1. NiRh4In5 (space group P4/mmm): r²SCAN width of the photon-energy range with hyperbolic dispersion 0.00 eV, average imaginary part of the interband relative permittivity (800–2500 nm) 25
2. Nb3Rh2Au (space group P4/mmm): r²SCAN width of the photon-energy range with hyperbolic dispersion 0.00 eV, average imaginary part of the interband relative permittivity (800–2500 nm) 51
3. Ba2AuGa2 (space group C2/c): r²SCAN width of the photon-energy range with hyperbolic dispersion 0.00 eV, average imaginary part of the interband relative permittivity (800–2500 nm) 29
4. Y2PdPtAl4 (space group Amm2): r²SCAN width of the photon-energy range with hyperbolic dispersion 0.00 eV, average imaginary part of the interband relative permittivity (800–2500 nm) 24
5. ScCu8Ga3 (space group P3m1): r²SCAN width of the photon-energy range with hyperbolic dispersion 0.00 eV, average imaginary part of the interband relative permittivity (800–2500 nm) 80
6. PdPtB (space group Fdd2): r²SCAN width of the photon-energy range with hyperbolic dispersion 0.00 eV, average imaginary part of the interband relative permittivity (800–2500 nm) 35
7. LaMgAg (space group P-6m2): r²SCAN width of the photon-energy range with hyperbolic dispersion 0.00 eV, average imaginary part of the interband relative permittivity (800–2500 nm) 54
8. Mg2SnN (space group P6_3/mmc): r²SCAN width of the photon-energy range with hyperbolic dispersion 1.38 eV, average imaginary part of the interband relative permittivity (800–2500 nm) 7.3
9. Ta3Nb2W4 (space group C2/m): r²SCAN width of the photon-energy range with hyperbolic dispersion 0.00 eV, average imaginary part of the interband relative permittivity (800–2500 nm) 36
10. BaAg2Al (space group R-3m): r²SCAN width of the photon-energy range with hyperbolic dispersion 0.00 eV, average imaginary part of the interband relative permittivity (800–2500 nm) 20
11. La2RhZn3Ga4 (space group P-4m2): r²SCAN width of the photon-energy range with hyperbolic dispersion 0.00 eV, average imaginary part of the interband relative permittivity (800–2500 nm) 36
12. YbPdGa (space group Pnma): r²SCAN width of the photon-energy range with hyperbolic dispersion 0.00 eV, average imaginary part of the interband relative permittivity (800–2500 nm) 49
13. CaIn5 (space group Cmmm): r²SCAN width of the photon-energy range with hyperbolic dispersion 0.00 eV, average imaginary part of the interband relative permittivity (800–2500 nm) 77
14. MgRhBi2 (space group P-3m1): r²SCAN width of the photon-energy range with hyperbolic dispersion 0.00 eV, average imaginary part of the interband relative permittivity (800–2500 nm) 31
15. Zr8C3N2 (space group C2/m): r²SCAN width of the photon-energy range with hyperbolic dispersion 0.00 eV, average imaginary part of the interband relative permittivity (800–2500 nm) 28
16. anti-ThCr2Si2-type Er2BiO2: r²SCAN width of the photon-energy range with hyperbolic dispersion 2.02 eV, average imaginary part of the interband relative permittivity (800–2500 nm) 2.3
17. In2Bi (space group Immm): r2SCAN+rVV10 width of the photon-energy range with hyperbolic dispersion 0.00 eV, average imaginary part of the interband relative permittivity (800–2500 nm) 36
18. CaHfPt (space group P4/nmm): r²SCAN width of the photon-energy range with hyperbolic dispersion 0.00 eV, average imaginary part of the interband relative permittivity (800–2500 nm) 15
19. Ca8PdAg2 (space group C2/m): r²SCAN width of the photon-energy range with hyperbolic dispersion 0.00 eV, average imaginary part of the interband relative permittivity (800–2500 nm) 27
20. Zn6Ga5 (space group C2/m): r²SCAN width of the photon-energy range with hyperbolic dispersion 0.00 eV, average imaginary part of the interband relative permittivity (800–2500 nm) 103
21. Y4Mg3Rh2 (space group P2/m): r²SCAN width of the photon-energy range with hyperbolic dispersion 0.00 eV, average imaginary part of the interband relative permittivity (800–2500 nm) 37
22. Ca2GaGe (space group Amm2): r²SCAN width of the photon-energy range with hyperbolic dispersion 0.48 eV, average imaginary part of the interband relative permittivity (800–2500 nm) 7.0
23. Zr2Ge (space group I4/mmm): r²SCAN width of the photon-energy range with hyperbolic dispersion 0.00 eV, average imaginary part of the interband relative permittivity (800–2500 nm) 33
24. ScIr2Al2 (space group P4/mbm): r²SCAN width of the photon-energy range with hyperbolic dispersion 0.00 eV, average imaginary part of the interband relative permittivity (800–2500 nm) 35